- Sc4MnZn3 (P4/mmm): DFT-r2SCAN L* value 72, CIE a* 3, CIELAB b* (+ yellow, − blue) -1, C* (CIELAB color) 3